DFT results

LiAgZn2 (Fm-3m, cubic) was studied in DFT-HSE06, where its conventional cell volume (16 atoms) equals 243.5 Å³.
Within rVV10, Sn2WMoTe8 (P3m1, trigonal) is found to have a conventional cell volume of 353.4 Å³ and a number of atoms in the cell of 12.
Within MACE-MPA-0 (machine-learned potential), Fe2Co4AlGaC2 (I4/mmm) is found to have a conventional cell volume of 210.0 Å³ and a number of formula units Z of 2.
TiTeS2 (Pmn2_1, orthorhombic) was studied in r²SCAN+D3(BJ), where its conventional cell volume (8 atoms) equals 168.4 Å³.
magnesium pyroborate (P-1, triclinic) was studied in DFT-r2SCAN, where its conventional cell volume equals 169.7 Å³ and its number of formula units Z equals 2.
RuCo5 (P-62m, hexagonal) was studied in DFT-PBEsol, where its conventional cell volume equals 64.20 Å³, its number of atoms in the cell equals 6 and its volume per atom equals 10.70 Å³.
manganese(II,III) oxide (Cmcm, orthorhombic) was studied in DFT-r2SCAN, where its conventional cell volume equals 276.1 Å³ and its number of formula units Z equals 4.
Within DFT-r2SCAN, Nb4Cr (R-3m, rhombohedral) is found to have a conventional cell volume (hexagonal axes, Z = 3) of 250.3 Å³.
CaGa2Te4 (I422) was studied in r²SCAN+rVV10, where its conventional cell volume equals 432.6 Å³ and its number of formula units Z equals 2.
Within PET-OMat-S (machine-learned potential), ilmenite-type MnNiO3 (R-3, rhombohedral) is found to have a conventional cell volume (hexagonal axes, Z = 6) of 297.0 Å³ and a volume per atom of 9.901 Å³.
Within r²SCAN+rVV10, Ba3Bi4 (Fdd2, orthorhombic) is found to have a conventional cell volume (56 atoms) of 2325 Å³.
Within optB88-vdW, SnSSe (P2/m, monoclinic) is found to have a conventional cell volume of 153.0 Å³ and a number of formula units Z of 2.